Simulation summary

r²SCAN gives Ca2RuIr3Ge4 (P-4m2) a states at the Fermi level per eV per atom of its element (Ca 3d) of 0.25, a states at the Fermi level per eV per atom of its element (Ru 4d) of 0.56, a states at the Fermi level per eV per atom of its element (Ir 5d) of 0.43, a states at the Fermi level per eV per atom of its element (Ge 4s) of 0.050 and a states at the Fermi level per eV per atom of its element (Ge 4p) of 0.32.
r²SCAN predicts that the Mg-Ni-Ga compound Mg$_{2}$NiGa$_{8}$ (P4/mmm) has an elastic constant (C11) of 113 GPa, an elastic constant (C12) of 42.5 GPa, an elastic constant (C13) of 55.8 GPa, an elastic constant (C33) of 99.2 GPa, an elastic constant (C44) of 18.4 GPa and an elastic constant (C66) of 15.8 GPa.
HSE predicts that a H interstitial defect in ZnWO$_{3}$F$_{2}$ (Cmcm) has a transition level above valence band (+1/0) of 3.94 eV and a transition level below conduction band (+1/0) of 1.10 eV.
r²SCAN predicts that Sb$_{2}$P$_{3}$N$_{7}$ (C2/c) has a density of 5.08 g/cm³ and a cohesive energy of 4.27 eV/atom.
r²SCAN predicts that Cu2Ga2TeS3 (C2) has a powder d of 38.9 pm/V, a largest d with pump and harmonic polarised alike of 68.4 pm/V and a Miller ratio of 0.090 pm/V.
r²SCAN+rVV10 gives the strontium lanthanum yttrium selenide SrLa$_{4}$Y$_{3}$Se$_{8}$ (R-3m) a states at the Fermi level per eV per atom of its element (Sr 4d) of 0.33, a states at the Fermi level per eV per atom of its element (La 5d) of 1.04, a states at the Fermi level per eV per atom of its element (La 4f) of 0.23, a states at the Fermi level per eV per atom of its element (Y 4d) of 0.77 and a states at the Fermi level per eV per atom of its element (Se 4p) of 0.073.
r²SCAN predicts that BaSr$_{11}$Al$_{4}$O$_{16}$F$_{4}$ (P422) (remark: signs depend on the cell's orientation) has a piezoelectric stress coefficient (e14) of 0.04 C/m².
r²SCAN predicts that the Cu-Au compound Cu$_{3}$Au (Pmmn) has a calculated band gap of 0.00 eV. Measurements on Cu3Au (phase not stated) find a band gap of 0 eV (metallic, no gap).
r²SCAN gives the magnesium tin germanide Mg$_{6}$Sn$_{2}$Ge (P-3m1) a field gradient Vzz (Sn) of 2.47 ×10²¹ V/m², a field gradient's asymmetry (Sn) of 0.00, a field gradient Vzz (Ge) of -3.61 ×10²¹ V/m², a field gradient's asymmetry (Ge) of 0.00, a quadrupole coupling size (Ge) of 17.1 MHz and a highest NQR line (Ge) of 2.85 MHz.
r²SCAN predicts that the Sr-Ca-Ag compound Sr$_{2}$CaAg (P4mm) has a mean Bader basin volume (Sr) of 37.3 Å³, a mean Bader basin volume (Ca) of 34.1 Å³ and a mean Bader basin volume (Ag) of 47.6 Å³.
r²SCAN predicts that Y2InGa2 (P4/mbm) has an interband ε2 (3 eV) of 13 and an interband ε2 (5 eV) of 7.3.
r²SCAN+rVV10 predicts that KCuZrTe2Se (Cmcm) has a permittivity at 633 nm (ε1) of 13 and a permittivity at 633 nm (ε2) of 10.
r²SCAN with spin–orbit coupling gives mercurous azide (P2$_{1}$/c) a valence spin splitting of 0.00 meV, a valence spin splitting coefficient α of 0.00 eV Å, a conduction spin splitting of 0.00 meV and a conduction spin splitting coefficient α of 0.00 eV Å.
Stillinger-Weber (force field) predicts that Cd$_{2}$ZnS$_{2}$Se (P3m1) has a lowest optical phonon at the zone centre (negative if imaginary) of 72.71 cm⁻¹.
r²SCAN gives the vanadium molybdenum fluoride VMoF$_{6}$ (C2/m) (remark: the magnetic order is undecided) a largest atomic moment of 1.64 μB and a magnetisation of 0.00 T.
r²SCAN+rVV10 predicts that Rb$_{2}$Au$_{2}$P$_{2}$S$_{6}$ (C2/m) has a nearest neighbours (P–S) of 1.98 Å, a nearest neighbours (Au–S) of 2.30 Å and a nearest neighbours (Rb–S) of 3.44 Å.
r²SCAN predicts that the yttrium manganese silicide YMnSi (P4/nmm) has a largest atomic moment of 3.59 μB, a magnetisation of 0.00 T, a size of the spin polarisation at Fermi level of 0.00 % and a lead of parallel spins over the best other order of -164 meV per magnetic atom.
r²SCAN+rVV10 gives the sodium radium bromide Na$_{4}$RaBr$_{6}$ (Cmcm) a nearest neighbours (Na–Br) of 2.86 Å and a nearest neighbours (Ra–Br) of 3.28 Å.
r²SCAN predicts that BeZn$_{3}$Cd$_{2}$S$_{4}$Se$_{2}$ (P1) has a static dielectric constant of 9.2.
r²SCAN predicts that the zirconium tantalum nitride ZrTaN$_{3}$ (Pnma) has an elastic constant (C11) of 409 GPa, an elastic constant (C12) of 165 GPa, an elastic constant (C13) of 192 GPa, an elastic constant (C22) of 628 GPa, an elastic constant (C23) of 157 GPa and an elastic constant (C33) of 363 GPa.
r²SCAN predicts that Tb2SiO4Se (Pbcm) has a highest phonon frequency of 1005 cm-1, a highest longitudinal phonon frequency at gamma of 997 cm-1, a mean phonon frequency of 368 cm-1, a Debye temperature of the mean phonon frequency of 705 K, a widest phonon gap of 238 cm-1 and a zero point energy of 68.4 meV/atom.
r²SCAN predicts that the lanthanum zinc titanium oxide La$_{2}$ZnTi$_{2}$O$_{8}$ (P-4m2) has a shear modulus of 58.4 GPa, a Young's modulus of 155 GPa, a Poisson ratio of 0.33, a density of 5.45 g/cm³, a hydrostatic bulk modulus of 147 GPa and a universal anisotropy index of 0.91.
r²SCAN predicts that BaSrHfZrO$_{6}$ (P2$_{1}$) has an electron density of states mass of 0.89 m_e, an effective density of conduction states at 300 K of 2.1e+19 per cm³, a distance to the next conduction band of 0.00 eV, a hole mass of 3.0 m_e, a hole density of states mass of 8.1 m_e and an effective density of valence states at 300 K of 5.8e+20 per cm³.
r²SCAN gives the Zr-Rh-Ag compound Zr$_{2}$Rh$_{2}$Ag (P4/mbm) an interband ε2 (0.5 eV) of 101, an interband ε2 (0.75 eV) of 51, an interband ε2 (1 eV) of 33, an interband ε2 (1.25 eV) of 24, an interband ε2 (1.5 eV) of 20 and an interband ε2 (2 eV) of 17.